Computed values

GGA-PBEsol gives RbRuF6 (space group R-3m) a volume of the unit cell (hexagonal axes) of 393.0 Å³ and a number of formula units Z of 3. GGA-PBEsol gives AuCu2Bi3 (space group P-3m1) a volume of the unit cell of 266.8 Å³, a number of atoms in the cell of 12 and a volume per atom of 22.23 Å³. GGA-PBE gives Li3Y3FeSb2 (space group P-62m) a volume of the unit cell of 199.9 Å³ and a number of atoms in the cell of 9. r2SCAN, at 300 K with vibrations gives Fe2As (space group P4/nmm) a volume of the unit cell of 84.84 Å³, a number of atoms in the cell of 6 and a volume per atom of 14.14 Å³. HSE predicts that cubic TiS2 (space group Fd-3m) has a volume of the unit cell of 937.3 Å³ and a number of atoms in the cell of 48. r2SCAN+rVV10 gives ScAg2 (space group I4/mmm) a volume of the unit cell of 109.6 Å³, a number of formula units Z of 2 and a volume per atom of 18.27 Å³. optB86b-vdW predicts that magnetite (Fe3O4) has a volume of the unit cell (Z = 8) of 576.2 Å³. rev-vdW-DF2 gives MgTiS2Cl2 (space group P-3m1) a volume of the unit cell (Z = 1) of 124.0 Å³. GGA-PBEsol predicts that NbNi2 (space group Immm) has a volume of the unit cell of 75.59 Å³ and a number of atoms in the cell of 6. r²SCAN gives MgGa8Al2 (space group P-1) a volume of the unit cell (Z = 1) of 193.1 Å³. PET-OMat-S (machine-learned potential) predicts that scheelite-type CaWO4 has a volume of the unit cell (24 atoms) of 325.7 Å³. PET-OMat-S (machine-learned potential) predicts that FeCo2InN (space group P4/mmm) has a volume of the unit cell (5 atoms) of 57.19 Å³. r2SCAN+rVV10 gives Sr2GeSb2 (space group P21/c) a volume of the unit cell (20 atoms) of 643.6 Å³. BEEF-vdW predicts that Ba3Sr2Ti5O15 (space group C2/m) has a volume of the unit cell of 640.0 Å³, a number of formula units Z of 2 and a volume per atom of 12.80 Å³. GGA-PBEsol predicts that Sc4AlAs3Se3 (space group Pmm2) has a volume of the unit cell of 305.0 Å³ and a number of atoms in the cell of 11. GGA-PBEsol gives α-cristobalite SiO2 a volume of the unit cell of 177.0 Å³ and a number of formula units Z of 4. GGA-PBEsol gives half-Heusler ScPtSn a volume of the unit cell (Z = 4) of 254.9 Å³. r2SCAN+rVV10 gives CoTeBr (space group P2_1/m) a volume of the unit cell of 138.8 Å³, a number of atoms in the cell of 6 and a volume per atom of 23.14 Å³. PET-MAD-S 1.6 (machine-learned potential) gives Sc2BiSe (space group R-3m) a volume of the unit cell (hexagonal axes, 12 atoms) of 281.7 Å³. GGA-PBEsol gives Mg3ZnS2Se2 (space group P3m1) a volume of the unit cell of 187.0 Å³ and a number of atoms in the cell of 8. r2SCAN+D3(BJ)-ATM gives CuIn (space group P6/mmm) a volume of the unit cell (Z = 3) of 108.6 Å³ and a volume per atom of 18.11 Å³. GGA-PBEsol predicts that Pd2Cu2Zn3Sn (space group Fmmm) has a volume of the unit cell of 453.8 Å³, a number of formula units Z of 4 and a volume per atom of 14.18 Å³. r²SCAN predicts that SrCoSb2S5 (space group P2_1/c) has a volume of the unit cell of 1785 Å³ and a number of atoms in the cell of 72. GGA-PBEsol gives TaNb3N4 (space group P-6m2) a volume of the unit cell (8 atoms) of 85.18 Å³.